Formula; Space group; Theory; Cerium site moment [μB]
LiCeNp2Se4; P2/m; r²SCAN; 1.15